First-principles data

1. CsAsIF3 (space group C2/m): r2SCAN volume 26.7 Å³ per atom
2. R-3m HgIn(11-20) on Fm-3m TiN(100): r2SCAN+rVV10 ideal work of separation (W_sep) 0.981 J/m2, minimum interfacial distance 3.04 Å, interfacial contact potential 1.24 eV
3. ScSbSe (space group I4/mmm, no. 139): HSE06 c44 25.55 GPa, ν (Hill average) 0.304, longitudinal sound velocity v_l (polycrystalline) 4.568 km/s, isotropic aggregate V_S 2.425 km/s, Debye temperature from elastic wave velocities 284.3 K
4. sulvanite-type Cu3VSe4, Mg_Cu defect, at the chemical potential limit most favorable to the defect: r2SCAN with HSE06 band edges defect formation energy with E_F halfway between the VBM and CBM 1.25 eV
5. Sc2CuGe (space group P21/m): r2SCAN volume 18.4 Å³ per atom
6. HgBeC4N4S4 (space group I-4, no. 82): HSE06 calculated bandgap 3.66 eV
7. HfTiNbSn (space group P4mm), (110) surface, 9.9 Å film: HSE06 (remark: doubtful: it includes the strain energy of another functional's geometry) surface energy γ 1.70 J/m2
8. Y2AsS (space group R-3m, no. 166): r2SCAN mean atoms-in-molecules (AIM) basin volume for Y 15.5 Å^3, mean atoms-in-molecules (AIM) basin volume for As 32.2 Å^3, mean atoms-in-molecules (AIM) basin volume for S 28.6 Å^3